Hf₄NiP (I422, #97) by r2SCAN meta-GGA => RMS Fermi velocity vF,rms 2.34 10⁵ m/s